r2SCAN+rVV10 predicts that RbK₃Pt₂Te₄ in Cm has a M_tot per f.u. of 0.00 μ_B.
DFT-LDA gives Co₆BSn₂ in Fm-3m a M_tot per f.u. of 0.00 μ_B.
r2SCAN meta-GGA predicts that Li₄Cu₂AlSn in P-4m2 has a M_tot per f.u. of 0.00 μ_B.
DFT (PBEsol) gives UPO4Cl in Cmcm a M_tot per f.u. of 2.00 μ_B.
r2SCAN+U predicts that FeSnO₃F in Amm2 has a M_tot per f.u. of 0.00 μ_B.
DFT (PBEsol) gives PtCo₃Al in Imm2 (remark: another spin order may be lower) a M_tot per f.u. of 4.44 μ_B.
r2SCAN meta-GGA predicts that V3Ni4Pt4 in Immm has a M_tot per f.u. of 1.53 μ_B.
DFT (PBE) predicts that Sr₂Ni₂In in C2/c has a M_tot per f.u. of 0.00 μ_B.